Within r²SCAN+rVV10, monoclinic As2O2Cl6 in P21/c is found to have a S_vib(50 K) of 55 J/(mol K), a S_vib(100 K) of 124 J/(mol K), a S_vib(200 K) of 231 J/(mol K), a S_vib(298 K) of 310 J/(mol K), a S_vib(600 K) of 468 J/(mol K) and a S_vib(1000 K) of 592 J/(mol K). triclinic SnS2C2N2 in P-1 was studied in r²SCAN+rVV10, where its S_vib(50 K) equals 33.6 J/(mol K), its S_vib(100 K) equals 79.1 J/(mol K), its S_vib(200 K) equals 147.7 J/(mol K), its S_vib(298 K) equals 196.7 J/(mol K), its S_vib(600 K) equals 296.1 J/(mol K) and its S_vib(1000 K) equals 376.6 J/(mol K). rhombohedral BiBa3NaO6 in R-3c was studied in r²SCAN, where its S_vib(50 K) equals 31 J/(mol K), its S_vib(100 K) equals 98 J/(mol K), its S_vib(200 K) equals 218 J/(mol K), its S_vib(298 K) equals 308 J/(mol K), its S_vib(600 K) equals 486 J/(mol K) and its S_vib(1000 K) equals 623 J/(mol K). rhombohedral SmRbO2 in R-3m was studied in r²SCAN, where its S_vib(50 K) equals 13.2 J/(mol K), its S_vib(100 K) equals 38.8 J/(mol K), its S_vib(200 K) equals 83.6 J/(mol K), its S_vib(298 K) equals 117.2 J/(mol K), its S_vib(600 K) equals 182.4 J/(mol K) and its S_vib(1000 K) equals 232.4 J/(mol K). Within r²SCAN+rVV10, orthorhombic EuRbI3 in Cmcm is found to have a S_vib(50 K) of 76.5 J/(mol K), a S_vib(100 K) of 149.0 J/(mol K), a S_vib(200 K) of 231.0 J/(mol K), a S_vib(298 K) of 280.0 J/(mol K), a S_vib(600 K) of 367.0 J/(mol K) and a S_vib(1000 K) of 430.5 J/(mol K). Within r²SCAN, hexagonal Ga2Co3Sm in P6/mmm is found to have a S_vib(50 K) of 19.2 J/(mol K), a S_vib(100 K) of 67.8 J/(mol K), a S_vib(200 K) of 149.4 J/(mol K), a S_vib(298 K) of 204.0 J/(mol K), a S_vib(600 K) of 306.0 J/(mol K) and a S_vib(1000 K) of 381.6 J/(mol K). Within r²SCAN, rhombohedral HfH2Te in R3m is found to have a S_vib(50 K) of 8.8 J/(mol K), a S_vib(100 K) of 28.8 J/(mol K), a S_vib(200 K) of 59.2 J/(mol K), a S_vib(298 K) of 81.2 J/(mol K), a S_vib(600 K) of 131.6 J/(mol K) and a S_vib(1000 K) of 176.4 J/(mol K). Within r²SCAN, monoclinic SrRb2P2O7 in C2/c is found to have a S_vib(50 K) of 40 J/(mol K), a S_vib(100 K) of 107 J/(mol K), a S_vib(200 K) of 212 J/(mol K), a S_vib(298 K) of 290 J/(mol K), a S_vib(600 K) of 460 J/(mol K) and a S_vib(1000 K) of 600 J/(mol K). monoclinic DyO2H2Cl in P21/m was studied in r²SCAN+rVV10, where its S_vib(50 K) equals 9.0 J/(mol K), its S_vib(100 K) equals 30.0 J/(mol K), its S_vib(200 K) equals 72.6 J/(mol K), its S_vib(298 K) equals 108.6 J/(mol K), its S_vib(600 K) equals 187.2 J/(mol K) and its S_vib(1000 K) equals 252.0 J/(mol K). Within r²SCAN, orthorhombic VMnCuS4 in Imma is found to have a S_vib(50 K) of 11.2 J/(mol K), a S_vib(100 K) of 48.3 J/(mol K), a S_vib(200 K) of 126.7 J/(mol K), a S_vib(298 K) of 186.2 J/(mol K), a S_vib(600 K) of 301.0 J/(mol K) and a S_vib(1000 K) of 389.2 J/(mol K). Within r²SCAN+U, A-site-ordered perovskite Fe4Cu3TbO12 is found to have a S_vib(50 K) of 18 J/(mol K), a S_vib(100 K) of 78 J/(mol K), a S_vib(200 K) of 226 J/(mol K), a S_vib(298 K) of 362 J/(mol K), a S_vib(600 K) of 662 J/(mol K) and a S_vib(1000 K) of 904 J/(mol K). SrSiTeO6 in P312 was studied in r²SCAN, where its S_vib(50 K) equals 9.0 J/(mol K), its S_vib(100 K) equals 34.2 J/(mol K), its S_vib(200 K) equals 90.9 J/(mol K), its S_vib(298 K) equals 144.9 J/(mol K), its S_vib(600 K) equals 270.9 J/(mol K) and its S_vib(1000 K) equals 378.0 J/(mol K).